First-principles data

Q: What does perturbation theory (r2SCAN) give for sulvanite Cu3NbTe4 (space group P-43m, no. 215)?
A: The AMSET input high-frequency relative permittivity is 9.4.

Task: estimate the perturbation theory (r2SCAN) result for orthorhombic RbCu2TaS4 (space group Ama2, no. 40).
Answer: AMSET input high-frequency relative permittivity 4.7

Q: What does perturbation theory (r2SCAN) give for BeP2 (space group C2/c)?
A: The AMSET input high-frequency relative permittivity is 9.0.

Task: estimate the perturbation theory (r2SCAN) result for SnNb2O6 (space group C2/c).
Answer: AMSET input high-frequency relative permittivity 6.2

Task: estimate the perturbation theory (r2SCAN) result for rhombohedral BaMg4SnBi2 (space group R-3m, no. 166) (temperature: 900, bands: hse06, carriers: electrons, doping: 19).
Answer: AMSET input high-frequency relative permittivity 12.1

Q: What does perturbation theory (r2SCAN) give for monoclinic SrGa2As2 (space group P2/m, no. 10)?
A: The AMSET input high-frequency relative permittivity is 11.6.

Task: estimate the perturbation theory (r2SCAN) result for half-Heusler ZrPtSn (temperature: 300, bands: hse06, carriers: holes, doping: 19).
Answer: AMSET input high-frequency relative permittivity 15.6

Q: What does perturbation theory (r2SCAN) give for BaSn7S8 (space group Cm) (temperature: 600, bands: hse06, carriers: holes, doping: 19)?
A: The AMSET input high-frequency relative permittivity is 10.3.